NdAlBi₂ (No. 140) by r2SCAN+rVV10 (remark: 4f moments left out) -> net magnetic moment μ 0.00 μB/atom
HfSb (No. 198) by PBEsol -> net magnetic moment μ 0.00 μB/atom
Pt₅Al₂O₄ (No. 164) by r2SCAN -> net magnetic moment μ 0.00 μB/atom
FeIr₇ (No. 225) by optB86b-vdW (remark: not the ground state) -> net magnetic moment μ 0.41 μB/atom
Np(BH₄)₄ (No. 137) by r2SCAN+rVV10 -> net magnetic moment μ 0.14 μB/atom
HfCo₄Ge₃ (No. 139) by r2SCAN (remark: doubtful: it relaxed to a cell whose proportions differ from the given one's by over 8%) -> net magnetic moment μ 0.48 μB/atom
Mn₆InGaC₂ (No. 225) by SCAN+rVV10 -> net magnetic moment μ 1.96 μB/atom
Rb₂AgCrI₆ (No. 164), ferromagnetic order by rMGGAC -> net magnetic moment μ 0.30 μB/atom
SrAu2Zn9 (I41/amd) by r2SCAN -> net magnetic moment μ 0.00 μB/atom
MnPd5 (Amm2), +1.5% uniaxial strain along [100], other dimensions held by r2SCAN -> net magnetic moment μ 0.00 μB/atom
Cs₂KPuO₅ (No. 71) by r2SCAN+U -> net magnetic moment μ 0.00 μB/atom
UCoAl₄ (No. 189) by PBEsol+SOC (remark: doubtful) -> net magnetic moment μ 0.19 μB/atom
CoRh₂IrAl₄ (No. 166) by r2SCAN -> net magnetic moment μ 0.00 μB/atom
AgAuHg (No. 107) by r2SCAN+rVV10 -> net magnetic moment μ 0.00 μB/atom
Ni3HfO5 (Cm) by r2SCAN+U -> net magnetic moment μ 0.00 μB/atom
Fe₃Au₂ (No. 139) by r2SCAN -> net magnetic moment μ 1.78 μB/atom